DFT results

At the vdW-DF-cx level, trigonal Ge2Se3 (No. 162) shows a density of 4.70 g/cm³ and an energy above competing phases of 40 meV/atom.

According to r²SCAN, monoclinic PdAu2Sn2 (No. 15) has a plasma frequency of 5.44 eV, a rms Fermi velocity of 8.69 ×10⁵ m/s, a resistivity times mean free path of 15.2 ×10⁻¹⁶ Ω m², a lowest plasma frequency of 4.81 eV, a highest plasma frequency of 6.14 eV and a resistivity times mean free path along best axis of 12.3 ×10⁻¹⁶ Ω m².

At the r²SCAN+rVV10 level, rhombohedral RbNaSc2Cl8 (No. 148) shows a nearest neighbours (Sc–Cl) of 2.32 Å, a nearest neighbours (Na–Cl) of 2.77 Å and a nearest neighbours (Rb–Cl) of 3.57 Å.

According to r²SCAN, rhombohedral Ba2Pd2Ag15 (No. 166) has a plasma frequency of 4.27 eV, a rms Fermi velocity of 6.67 ×10⁵ m/s, a resistivity times mean free path of 19.3 ×10⁻¹⁶ Ω m², a lowest plasma frequency of 3.92 eV, a highest plasma frequency of 4.90 eV and a resistivity times mean free path along best axis of 15.5 ×10⁻¹⁶ Ω m².